Calculated properties

Calculations on SnHfPb₂O₆ (P4/m) with PBEsol yield a volume of the conventional unit cell (10 atoms) of 136.0 Å³. With PBEsol, we obtain for P-phase sodium niobium oxide (Pbcm) a volume of the conventional unit cell of 474.0 Å³ and a number of formula units Z of 8. Calculations on GaInAg₂S₄ (I4̄2m) with r²SCAN yield a volume of the conventional unit cell of 367.5 Å³, a number of atoms in the cell of 16 and a volume per atom of 22.97 Å³. Calculations on RaLiCl₃ (P4/mbm) with r²SCAN+rVV10 yield a volume of the conventional unit cell of 235.1 Å³ and a number of atoms in the cell of 10. With CHGNet 0.3.0 (machine-learned potential), we obtain for Hf₄C₃N (Pm3̄m) a volume of the conventional unit cell of 98.57 Å³, a number of formula units Z of 1 and a volume per atom of 12.32 Å³. Calculations on cubic perovskite rubidium calcium fluoride with r²SCAN yield a volume of the conventional unit cell of 87.95 Å³ and a number of formula units Z of 1. Calculations on TiZnPbS₄ (R3m) with LDA yield a volume of the conventional unit cell (hexagonal axes) of 446.3 Å³ and a number of atoms in the cell of 21. With r²SCAN, we obtain for C14 Mn₂Ti a volume of the conventional unit cell (12 atoms) of 170.9 Å³. Calculations on fluorite-type SnO2 (Fm-3m) with PBEsol yield a volume of the conventional unit cell (Z = 4) of 131.8 Å³ and a volume per atom of 10.99 Å³. Calculations on Sn₈Tl₄MgCs₄ (Immm) with r²SCAN yield a volume of the conventional unit cell (34 atoms) of 1592 Å³. Calculations on Ga₄TeSe₃ (P2/m) with PBE+D3(BJ) yield a volume of the conventional unit cell of 414.8 Å³, a number of formula units Z of 2 and a volume per atom of 25.92 Å³. Calculations on In₃ZnAsSe₄ (P1) with r²SCAN+rVV10 yield a volume of the conventional unit cell of 246.0 Å³ and a number of atoms in the cell of 9. With r²SCAN, we obtain for RhPtB (Pmn21) a volume of the conventional unit cell (Z = 2) of 74.64 Å³. With r²SCAN, we obtain for Al₄Ni₃CuRh₄ (Amm2) a volume of the conventional unit cell of 363.0 Å³ and a number of formula units Z of 2. With PBE, we obtain for InZnScC₂ (P4̄m2) a volume of the conventional unit cell of 78.04 Å³ and a number of atoms in the cell of 5. With PBEsol, we obtain for Sr2ZrPbO6 (Pmna) a volume of the conventional unit cell of 283.8 Å³, a number of formula units Z of 2 and a volume per atom of 14.19 Å³. With r²SCAN+U+rVV10, we obtain for magnesia (Fm3̄m) a volume of the conventional unit cell of 73.84 Å³, a number of atoms in the cell of 8 and a volume per atom of 9.230 Å³. With r²SCAN, we obtain for InCaLiF₆ (P3̄1c) a volume of the conventional unit cell of 238.1 Å³, a number of formula units Z of 2 and a volume per atom of 13.23 Å³. With PET-OMAD-S+D3(BJ) (machine-learned potential), we obtain for Sb₄S₅ (P2₁) a volume of the conventional unit cell of 436.1 Å³, a number of atoms in the cell of 18 and a volume per atom of 24.23 Å³. With r²SCAN+rVV10, we obtain for MgGdRbTe₃ (Cmcm) a volume of the conventional unit cell (24 atoms) of 856.1 Å³ and a volume per atom of 35.67 Å³. Calculations on SnMoHf (I4mm) with LDA yield a volume of the conventional unit cell of 110.5 Å³, a number of atoms in the cell of 6 and a volume per atom of 18.42 Å³. With rVV10, we obtain for NbVS5 (P21/m) a volume of the conventional unit cell (Z = 2) of 313.6 Å³. Calculations on NaGaOSe (P-62m) with r²SCAN yield a volume of the conventional unit cell (12 atoms) of 287.8 Å³ and a volume per atom of 23.98 Å³. Calculations on copper metaborate CuB₂O₄ with r²SCAN+U yield a volume of the conventional unit cell (84 atoms) of 743.4 Å³.